Computed values

With r2SCAN+rVV10 with HSE06 band edges, we obtain for the V_H defect in triclinic ZnC6H2O4N2·2H2O (space group P-1, no. 2) (site 2i at 0.2 0.75 0.64) (remark: further charges may be stable) a N_unpaired (q = +1) of 0.00, a N_unpaired (q = 0) of 1 and a N_unpaired (q = -1) of 0.00. Calculations on the Ag_Sc defect in trigonal silver scandium selenide AgScSe2 (space group P-3m1, no. 164) with r2SCAN with HSE06 band edges (remark: further charges may be stable) yield a N_unpaired (q = 0) of 2 and a N_unpaired (q = -2) of 0.00. With r2SCAN with HSE06 band edges, we obtain for interstitial H in Ca4NiO6 (space group R-3c) a N_unpaired (q = +1) of 0.00 and a N_unpaired (q = 0) of 1. Calculations on the Al_Zr defect in rhombohedral barium zirconate (BaZrO3) (space group R-3c, no. 167) with r2SCAN with HSE06 band edges yield a N_unpaired (q = +2) of 1, a N_unpaired (q = 0) of 1 and a N_unpaired (q = -1) of 0.00.